Computed values

formula	symmetry	case	method	remark	result
ZrSiO4	I41/amd	aluminum substitutional on silicon paired with a nitrogen substitutional on oxygen (AlSi–NO)	DFT-r2SCAN	Al_Si–N_O(+4) has rearranged away from the named sites; N_O(+5) can rearrange into a lower defect; N_O(+5) may not be converged; the host may rearrange around N_O(+5)	pairing energy (Al_Si⁻ + N_O⁵⁺ → (Al_Si-N_O)⁴⁺, isolated defects minus complex) 4.49 eV
wurtzite GaN	P63mc	Al on Ga's site next to Al on Ga's site	DFT-r2SCAN	-	pairing energy (Al_Ga⁰ + Al_Ga⁰ → (Al_Ga-Al_Ga)⁰, isolated defects minus complex) 0.00 eV
zircon-type HfSiO4	-	nitrogen substitutional on oxygen paired with an yttrium substitutional on hafnium (NO–YHf)	PBE0	the host may rearrange around N_O–Y_Hf(+1)	pairing energy (N_O²⁺ + Y_Hf⁻ → (N_O-Y_Hf)⁺, isolated defects minus complex) 0.83 eV
diamond cubic Si	Fd-3m	Bi on Si's site next to Se on Si's site	DFT-HSE06	-	pairing energy (Fermi energy at the valence band edge, isolated defects minus complex) -0.48 eV; pairing energy (Fermi energy at mid-gap, isolated defects minus complex) 0.63 eV; pairing energy (Fermi energy at the conduction band edge, isolated defects minus complex) 1.05 eV; pairing energy (neutral defects, isolated defects minus complex) 1.05 eV
Si2N2O	Cmc21	Al on Si's site next to interstitial H	DFT-r2SCAN	-	pairing energy (Al_Si⁻ + H_i⁺ → (Al_Si-H_i)⁰, isolated defects minus complex) 1.22 eV; pairing energy (Al_Si⁻ + H_i⁻ → (Al_Si-H_i)²⁻, isolated defects minus complex) -0.65 eV
monoclinic ZrO2	P21/c	Ca on Zr's site next to Ta on Zr's site	DFT-r2SCAN	-	pairing energy (Ca_Zr²⁻ + Ta_Zr⁺ → (Ca_Zr-Ta_Zr)⁻, isolated defects minus complex) 0.50 eV; pairing energy (Ca_Zr²⁻ + Ta_Zr⁰ → (Ca_Zr-Ta_Zr)²⁻, isolated defects minus complex) 0.16 eV
GaAs	-	beryllium substitutional on gallium paired with a silicon substitutional on arsenic (BeGa–SiAs)	DFT-r2SCAN	-	pairing energy (Be_Ga⁻ + Si_As⁻ → (Be_Ga-Si_As)²⁻, isolated defects minus complex) -0.59 eV
monoclinic HfO2	-	calcium substitutional on hafnium paired with a nitrogen substitutional on oxygen (CaHf–NO)	DFT-HSE06	the host may rearrange around Ca_Hf(0); the host may rearrange around N_O(+3)	pairing energy (Ca_Hf⁰ + N_O³⁺ → (Ca_Hf-N_O)³⁺, isolated defects minus complex) 2.47 eV
C	Fd-3m	B on C's site next to a vacancy of C	DFT-HSE06	B_C–v_C(-3) may not be converged	pairing energy (Fermi energy at the conduction band edge, isolated defects minus complex) -1.00 eV
hexagonal La2O3	-	silicon substitutional on lanthanum paired with a native oxygen interstitial (Si_La–O_i)	DFT-HSE06	the host may rearrange around Si_La–O_i(-3)	pairing energy (Fermi energy at the conduction band edge, isolated defects minus complex) 0.56 eV
4H-SiC	P63mc	boron substitutional on carbon paired with oxygen in an interstitial position (B_C–O_i)	DFT-HSE06	-	pairing energy (B_C⁺ + O_i⁺ → (B_C-O_i)²⁺, isolated defects minus complex) 3.20 eV; pairing energy (B_C⁰ + O_i⁺ → (B_C-O_i)⁺, isolated defects minus complex) 3.26 eV; pairing energy (B_C⁻ + O_i⁰ → (B_C-O_i)⁻, isolated defects minus complex) 0.59 eV
monoclinic Ga2O3	-	calcium substitutional on gallium paired with lithium in an interstitial position (Ca_Ga–Li_i)	DFT-HSE06	-	pairing energy (Fermi level at the host's own trapped hole's level, isolated defects minus complex) 0.10 eV; pairing energy (Fermi energy at mid-gap, isolated defects minus complex) 0.58 eV; pairing energy (Fermi energy at the conduction band edge, isolated defects minus complex) 0.58 eV; pairing energy (neutral defects, isolated defects minus complex) 4.00 eV
α-quartz SiO2	P3221	hydrogen in an interstitial position paired with hydrogen in an interstitial position (H_i–H_i)	DFT-r2SCAN	the host may rearrange around H_i–H_i(-2)	pairing energy (H_i⁻ + H_i⁻ → (H_i-H_i)²⁻, isolated defects minus complex) -0.60 eV
anatase TiO2	I41/amd	fluorine substitutional on oxygen paired with an yttrium substitutional on titanium (FO–YTi)	DFT-HSE06	the host may rearrange around Y_Ti(+1)	pairing energy (Fermi level at the host's own trapped hole's level, isolated defects minus complex) 0.05 eV
ordered Hf0.5Zr0.5O2	Pc	silicon substitutional on hafnium paired with a tantalum substitutional on hafnium (SiHf–TaHf), ordered mixed crystal	DFT-r2SCAN	some electrons of Si_Hf–Ta_Hf(-4) may be the host's own; Si_Hf–Ta_Hf(-4) may not be converged; some electrons of Si_Hf(-2) may be the host's own	pairing energy (Si_Hf²⁻ + Ta_Hf²⁻ → (Si_Hf-Ta_Hf)⁴⁻, isolated defects minus complex) -0.04 eV
Ge	-	substitutional gallium dopant paired with a substitutional gallium dopant (GaGe–GaGe)	DFT-r2SCAN	-	pairing energy (Ga_Ge⁻ + Ga_Ge⁻ → (Ga_Ge-Ga_Ge)²⁻, isolated defects minus complex) -0.51 eV
alpha-Al2O3	R-3c	C on Al's site next to Ge on Al's site	DFT-HSE06	C_Al–Ge_Al(-4) can rearrange into a lower defect; C_Al–Ge_Al(-4) has rearranged away from the named sites; the host may rearrange around C_Al–Ge_Al(-4); C_Al–Ge_Al(-4) may not be converged; the host may rearrange around C_Al(-3)	pairing energy (C_Al³⁻ + Ge_Al⁻ → (C_Al-Ge_Al)⁴⁻, isolated defects minus complex) 1.23 eV
rhombohedral perovskite LaAlO3	-	calcium substitutional on lanthanum paired with a lanthanum monovacancy (CaLa–VLa)	DFT-HSE06	the host may rearrange around Ca_La–v_La(+1); a lower state of Ca_La–v_La(+1) may be missing	pairing energy (Ca_La⁰ + V_La⁺ → (Ca_La-V_La)⁺, isolated defects minus complex) 1.47 eV
InGaZnO4	P2/m	nitrogen substitutional on oxygen paired with fluorine in an interstitial position (N_O–F_i), ordered mixed crystal	DFT-HSE06	N_O–F_i(+2) can rearrange into a lower defect; N_O–F_i can rearrange into a lower defect; the host may rearrange around N_O(+3); N_O(+3) may not be converged; F_i can rearrange into a lower defect	pairing energy (N_O³⁺ + F_i⁻ → (N_O-F_i)²⁺, isolated defects minus complex) 1.38 eV
beta-Si3N4	P63/m	boron substitutional on silicon paired with a hafnium substitutional on silicon (BSi–HfSi)	PBE0	-	pairing energy (B_Si⁰ + Hf_Si⁰ → (B_Si-Hf_Si)⁰, isolated defects minus complex) 0.48 eV; pairing energy (B_Si⁻ + Hf_Si⁰ → (B_Si-Hf_Si)⁻, isolated defects minus complex) 0.38 eV